Calculated properties

Within r2SCAN+U, iron dititanate (C2/c) (at 600 K) is found to have a lattice thermal conductivity of 3.5 W/(m K), an isotopically pure lattice thermal conductivity of 3.5 W/(m K), a lattice thermal conductivity in 100 nm grains of 3.1 W/(m K), a lattice thermal diffusivity of 0.98 mm²/s, an isochoric heat capacity of 3.55 MJ/(m³ K) and a heat capacity weighted anharmonic linewidth percent of frequency of 6.8.

Within r²SCAN, CrVB2 (Amm2) (at 5 GPa) (remark: without LO-TO splitting) is found to have a highest zone-center phonon of 826 cm-1.

SrB6 (Pm-3m) (-2.25% uniaxial strain along [110], other dimensions held) was studied in r²SCAN, where its lowest optical phonon at the zone centre (negative if imaginary) equals 168.3 cm⁻¹.

Positive charge carriers (holes) in Ta3InO9 (P21/m) was studied in r2SCAN + spin-orbit coupling, where its Seebeck coefficient at 300 K (doping 1e+18 per cm³) equals 713 μV/K, its Seebeck coefficient at 300 K (doping 1e+19 per cm³) equals 516 μV/K, its Seebeck coefficient at 300 K (doping 1e+20 per cm³) equals 325 μV/K and its Seebeck coefficient at 300 K (doping 1e+21 per cm³) equals 157 μV/K.

A missing phosphorus atom in Ca4SrP8 (C2/m) (site 4i at 0.45 0 0.34) was studied in r2SCAN with HSE06 band edges, where its transition level above valence band (+1/0) equals 1.84 eV and its transition level below conduction band (+1/0) equals 0.03 eV.

Zn2AuRhBa4 (P-6m2) was studied in PBEsol + spin-orbit coupling, where its plasma energy (a) equals 1.8 eV and its plasma energy (c) equals 1.7 eV.

InPd2Y2 (P4/mbm) was studied in r²SCAN, where its plasma frequency equals 3.58 eV, its rms Fermi velocity equals 4.52 ×10⁵ m/s, its resistivity times mean free path equals 19.5 ×10⁻¹⁶ Ω m², its lowest plasma frequency equals 3.15 eV, its highest plasma frequency equals 4.30 eV and its resistivity times mean free path along best axis equals 14.8 ×10⁻¹⁶ Ω m².

A zirconium-for-vanadium substitution in V2Ag2MgBaO8 (P-3) (16.7% Zr) was studied in r²SCAN, where its lattice constant a equals 5.544 Å, its lattice constant c equals 7.239 Å, its mean distance from the doped site to its 4 nearest neighbours equals 1.959 Å and its change in volume per atom equals 1.616 %.